## ZnTiGeO5 (space group C2/c)
MACE-MPA-0 (machine-learned potential) results
cell volume (32 atoms): 402.1 Å³

## Ba2Eu2As2O (space group Cmce)
PBE+U results
unit-cell volume: 866.6 Å³
number of atoms in the cell: 28

## Ca₂Pd₃Y₂ (space group R3̄m, no. 166)
r²SCAN results
volume of the conventional unit cell (hexagonal axes): 512.8 Å³
number of atoms in the cell: 21

## Al₂GeSe₄ (space group Cccm, no. 66)
r²SCAN results
conventional cell volume (Z = 4): 676.5 Å³

## GeSi₃Sn₂ (space group Imm2, no. 44)
SCAN results
unit cell volume: 298.2 Å³
number of formula units Z: 2

## GaNbZr (space group P4/nmm, no. 129)
r2SCAN+D3(BJ)-ATM results
unit-cell volume: 112.5 Å³
number of formula units Z: 2

## Pt2NiAl3 (space group R3m)
HSE06 results
unit cell volume (hexagonal axes): 295.7 Å³
number of formula units Z: 3
volume per atom: 16.43 Å³

## Cd₂Lu₁₅Na₁₅O₃₂ (space group C2, no. 5)
HSE06 results
volume of the conventional unit cell (Z = 2): 1651 Å³

## BaCu₂O₂ (space group I4₁/amd, no. 141)
GGA-PBEsol results
unit-cell volume: 326.0 Å³
number of formula units Z: 4
volume per atom: 16.30 Å³

## Mo₂V₄W₅ (space group C2/m, no. 12)
r²SCAN results
volume of the conventional unit cell: 327.1 Å³
number of atoms in the cell: 22
volume per atom: 14.87 Å³

## ordered WS₀.₅Se₁.₅ (space group Pmn2₁, no. 31)
r2SCAN+D3(BJ) results
cell volume (12 atoms): 238.8 Å³

## Cd₃Se₃TeZn (space group P3m1, no. 156)
GGA-PBEsol results
volume of the unit cell (8 atoms): 224.6 Å³

## V2Ni (space group I4/mmm)
HSE12s results
unit cell volume: 72.93 Å³
number of atoms in the cell: 6

## Al3GaN2As2 (space group Cmm2)
GGA-PBE results
volume of the unit cell (16 atoms): 261.1 Å³

## ordered Sc₀.₇₅Al₀.₂₅N (space group P4̄3m, no. 215)
r2SCAN+rVV10 results
cell volume V (8 atoms): 106.5 Å³

## Al₃CoIr₂ (space group P4/mmm, no. 123)
LDA results
conventional cell volume (Z = 1): 74.94 Å³

## Ca₂O₆ScTa (space group Fm3̄m, no. 225)
LDA results
cell volume V: 493.2 Å³
number of atoms in the cell: 40

## InN₂Ti₄Zn (space group P6̄m2, no. 187)
HSE06 results
conventional cell volume (Z = 1): 108.6 Å³
volume per atom: 13.58 Å³

## Ba5Mg6 (space group P-6m2)
HSE06 results
cell volume V (11 atoms): 450.3 Å³

## WPb2 (space group P6222)
r²SCAN results
cell volume: 197.5 Å³
number of formula units Z: 3

## Ca4Cu2Ga3 (space group C2/m)
r²SCAN results
volume of the unit cell: 421.4 Å³
number of atoms in the cell: 18

## AlCuSe₄Sn (space group I4̄, no. 82)
HSEsol results
cell volume V: 340.6 Å³
number of atoms in the cell: 14

## AsCs₅I₃K (space group P2₁/c, no. 14)
r²SCAN results
volume of the unit cell (80 atoms): 4100 Å³
volume per atom: 51.25 Å³

## Hg₈Mg₈SSe₃₁Zn₁₆ (space group Cm, no. 8)
HSEsol results
unit cell volume (Z = 2): 3145 Å³